r2SCAN+rVV10 run on monoclinic tin sulfide Sn5S6 (#12) finished: single-crystal elastic constant C46 = 13.2 GPa
r2SCAN+rVV10 run on triclinic tin sulfide SnS (#2) finished: average Bader charge of Sn = 1.03 e, average Bader charge of S = -1.03 e
r2SCAN+U shifted to the HSE06 gap run on monoclinic CrSn(SO4)2 (#12) finished: RI at 589 nm (along b) = 1.78, index of refraction at 30° to the a-axis for a wavelength of 589 nm = 1.79, refractive index at 589 nm at 28° to the c axis = 1.83
GGA-PBEsol run on α-PbO2-type GeO2 finished: ⟨γ⟩_Wulff = 1.29 J/m^2, Wulff area fraction of the main facet family = 32 %, flatness of the equilibrium crystal habit = 1.13, elongation of the equilibrium crystal habit = 1.04, Wulff crystal sphericity = 0.95, formation energy at a particle size of 5 nm = -1.618 eV atom⁻¹
r2SCAN+rVV10 shifted to the HSE06 gap run on tetragonal rubidium terbium telluride RbTbTe4 (#125) (remark: 4f levels left out) finished: theoretical blueshift of the absorption onset from the bandgap = 1.22 eV, photon energy at which the direct absorption coefficient reaches 10 μm⁻¹ = 2.01 eV, absorption coefficient at 589 nm from direct transitions = 12 per μm, ideal solar cell efficiency η (thickness L = 0.5 μm, direct absorption) = 6.0 %
r2SCAN+rVV10 and r2SCAN run on rhombohedral cadmium aluminum bismuth telluride CdAlBiTe (#160) finished: average energy of the polar longitudinal-optic modes = 24 meV
r2SCAN+rVV10 run on alpha-Nb3Br8 finished: magnetic moment = 0.0 Bohr magnetons per atom
r²SCAN run on monoclinic La2BC2 (#12) finished: lanthanum 5d occupation number per atom = 1.9, mean energy of the filled lanthanum 5d states measured from the Fermi level = -2.86 eV, lanthanum 4f occupation number per atom = 0.2, mean energy of the filled lanthanum 4f states measured from the Fermi level = -2.15 eV, boron 2p occupation number per atom = 2.3, carbon 2p occupation number per atom = 3.3
r²SCAN run on CsRbLi2Se2 (P4mm) finished: directionally averaged hole effective mass (harmonic mean) = 0.987 m0
HSE run on monoclinic barium silver vanadium telluride BaAgVTe3 (#11) (remark: doubtful) finished: theoretical bandgap energy = 0.5 eV
rSCAN run on ZrCu2Zn (Fm-3m) finished: theoretical bandgap energy = 0.0 eV
r²SCAN run on Sc2ZrCo4Ge4 (Immm) finished: D_calc = 7.09 g/cm³
r²SCAN run on CsCl-type HoHg, (100)-oriented surface, outermost layer a half layer of Hg, subsurface Ho finished: γ_surf = 1.4 J/m^2
r²SCAN run on amorphous B24W76 (remark: a learned potential made the glass) finished: material density = 17.0 g/cm³
HSE run on rhombohedral ordered In0.125Ga0.375Al0.5N (#160) finished: E_form = -0.9 eV atom⁻¹
r2SCAN+rVV10 run on RuAl (111)/B (10-11) stack finished: minimum distance across the interface d_min = 1.89 Å, interface dipole = 0.06 eV
HSE06, with r2SCAN's spin-orbit correction run on rhombohedral HgGa4As4Se (#160) finished: theoretical photodiode Eg = 0.88 eV
r²SCAN run on D03 Ta3W (#225) finished: frequency of the highest phonon mode = 183 cm^-1, average phonon wavenumber = 132 cm^-1, Debye temp. (from avg. phonon frequency) = 254 K, width of the largest phonon bandgap = 0 cm^-1, zero-point vibrational energy = 24.6 meV/atom, specific heat capacity at constant volume cV (T = 298 K) = 0.132 J g⁻¹ K⁻¹
HSE run on cubic Nb-Rh-Zn compound NbRh2Zn (#225) finished: theoretical bandgap energy = 0.0 eV
PBE+D3 run on hexagonal Sc3In (#194) finished: magnetic moment = 0.4 Bohr magnetons per atom [measured: saturation moment per atom = 0.05 μB]
r2SCAN+rVV10 run on amorphous As40Se26Te34 (remark: a learned potential made the glass) finished: material density = 4.99 g/cm³
r²SCAN run on orthorhombic RuO(OH) (#31), (110)-oriented surface finished: γ_surf = 1.0 J/m^2
HSE run on monoclinic potassium nickel technetium oxide KNiTc2O8 (#12) finished: theoretical spin-resolved band gap (one channel) = 4.11 eV
r²SCAN run on tetragonal PbGeAs2 (#122), at a pressure of 1 GPa finished: volumetric strain = -2.722 %
r²SCAN run on TaGeSi (P3212) finished: Ge–Si nearest-neighbor distance = 2.60 Å, Ta–Si nearest-neighbor distance = 2.64 Å
GGA-PBEsol run on L12 Pt3Ti (#221) finished: E_form = -0.9 eV atom⁻¹
r²SCAN run on tetragonal magnesium gallium sulfide MgGa2S4 (#121) finished: m*_DOS (electrons) = 0.25 m0, effective density of states for electrons at T = 300 K = 3.2e+18 cm⁻³, CB1–CB2 separation = 0.86 eV, effective mass of a hole (m*h) = 1.2 m0, hole DOS effective mass = 7.1 m0, Nv at 300 K = 4.7e+20 cm⁻³
r2SCAN+U run on InCrF6 (R-3), at 600 K finished: median heat-carrier MFP = 12 nm, median velocity of the phonons responsible for heat conduction = 3.0 km s⁻¹, κ-weighted median phonon relaxation time = 3.9 ps
r2SCAN+rVV10 run on amorphous Ge48Se40Si12 (remark: a learned potential made the glass) finished: material density = 4.576 g/cm³, E-modulus = 44.600 GPa, average coordination number = 3.203, avg. bond length = 2.445 Å, energy of formation = -0.080 eV atom⁻¹
r2SCAN+rVV10 with HSE06 band edges run on cubic ZrO2 (110) on Cs2S (100) finished: valence band offset (ZrO2 relative to Cs2S) = -2.14 eV, conduction band offset (ZrO2 relative to Cs2S) = -0.358 eV
vdW-DF-cx run on LiBa2AgP2 (P-6m2) finished: average electron effective mass = 0.38 m0
r2SCAN+SOC run on SrSn4Te5 (Immm), electrons (remark: The undoped crystal's own electrons and holes change the coefficient by 10 μV/K or more up to 10¹⁸ per cm³ at 600 K and up to 10¹⁹ at 900 K, and the second set's often at heavier doping and lower temperature too. Those values hang on the gap, and on giving electrons and holes the same relaxation time. r2SCAN usually makes a gap too narrow. HSE06 gives these bands a gap of 0.48 eV) finished: maximum S²σ/τ at 300 K = 15 ×10¹⁰ W/(m K² s), maximum S²σ/τ at 600 K = 60 ×10¹⁰ W/(m K² s), maximum S²σ/τ at 900 K = 120 ×10¹⁰ W/(m K² s)